Calculated properties

Mo3S3Se2Te (space group #8), +0.75% equibiaxial strain in (001) | rVV10 | cell volume per atom: 21 Å3/atom
Pd2PtMg (space group #123) | vdW-DF-cx | cell volume per atom: 15 Å3/atom